PBEsol+SOC gives Sc6Te2S (space group C2/m, no. 12) a superconducting temperature at other mu star (0.10) of 0.00 K and a superconducting temperature at other mu star (0.16) of 0.00 K.
DFT (r2SCAN) predicts that CsCl-type PdCu (biaxially strained by -1% in the (111) plane) has a lowest optical phonon at the zone centre (negative if imaginary) of 208.6 cm⁻¹.
r2SCAN+rVV10 predicts that the ZrTe2/single-layer MoSi2N4 junction has a unrelaxed work of separation of 0.273 J/m², a spacing of 3.52 Å, a work function of the contact of 5.00 eV and a change of vacuum level on adding the sheet of -0.151 eV.
r2SCAN+SOC gives p-type conduction in tetradymite-type Sb2Te2Se (remark: The undoped crystal's own electrons and holes change the coefficient by 10 μV/K or more up to 10¹⁸ per cm³ at 300 K, up to 10¹⁹ at 600 K and up to 10²⁰ at 900 K, and the second set's often at heavier doping and lower temperature too. Those values hang on the gap, and on giving electrons and holes the same relaxation time. r2SCAN usually makes a gap too narrow. HSE06 gives these bands a gap of 0.03 eV) a Seebeck coefficient at 900 K (doping 1e+19 per cm³) of 139 μV/K, a Seebeck coefficient at 900 K (doping 1e+20 per cm³) of 246 μV/K and a Seebeck coefficient at 900 K (doping 1e+21 per cm³) of 111 μV/K.
TM gives a lutetium-for-hafnium substitution (Lu_Hf) (4-fold site) in Hf3Si2 (hafnium silicide) (space group P4/mbm, no. 127) (substituted fraction x = 1/24) (remark: doubtful: it includes the strain energy of another functional's geometry) a substitution energy of 0.69 eV.
hybrid DFT (HSE06) predicts that NbNiS2 (niobium nickel sulfide) (space group P21/c, no. 14) has a computed band gap of 0.00 eV.
DFT (r2SCAN) predicts that Ta4C3N (space group Pm-3m, no. 221) has a mean Bader charge (Ta) of 2.00 e, a mean Bader charge (C) of -2.04 e and a mean Bader charge (N) of -1.88 e.
DFT-LDA gives LaZnSi (lanthanum zinc silicide) (space group P-6m2, no. 187) a volume of 21.4 Å³ per atom.
r2SCAN+SOC predicts that SrMg2BiSb (strontium magnesium bismuth antimonide) (space group P3m1, no. 156) (remark: The undoped crystal's own electrons and holes change the coefficient by 10 μV/K or more up to 10¹⁸ per cm³ at 900 K, and the second set's often at heavier doping and lower temperature too. Those values hang on the gap, and on giving electrons and holes the same relaxation time. r2SCAN usually makes a gap too narrow. HSE06 gives these bands a gap of 0.86 eV) has a undoped Seebeck coefficient with scattering by density of states (600 K) of 441 μV/K and a undoped Seebeck coefficient with scattering by density of states (900 K) of 254 μV/K.
DFT (r2SCAN) predicts that Sc8Ge3BiTe4 (space group R-3m, no. 166) has a states at the Fermi level per eV per atom of its element (Sc 3d) of 0.34, a states at the Fermi level per eV per atom of its element (Ge 4s) of 0.001, a states at the Fermi level per eV per atom of its element (Ge 4p) of 0.058, a states at the Fermi level per eV per atom of its element (Bi 6s) of 0.001, a states at the Fermi level per eV per atom of its element (Bi 6p) of 0.054 and a states at the Fermi level per eV per atom of its element (Te 5s) of 0.001.
r2SCAN+U predicts that Rb4CaPu3O12 (rubidium calcium plutonium oxide) (space group Im-3m, no. 229) has an other spins edge below the valence band top of 0.77 eV and an other spins edge above the conduction band bottom of 0.80 eV.
DFT (r2SCAN) gives orthorhombic palladium monogermanide (calculated at 300 K) a frequency below which heat is carried (50%) of 52 cm-1 and a frequency below which heat is carried (90%) of 124 cm-1.